AlAuTe (space group C2/m) by r2SCAN+rVV10 -> S_vib at 50 K 21.0 J/(mol K), S_vib at 100 K 49.2 J/(mol K), S_vib at 200 K 89.7 J/(mol K), S_vib at 298 K 116.7 J/(mol K), S_vib at 600 K 167.1 J/(mol K), S_vib at 1000 K 205.2 J/(mol K)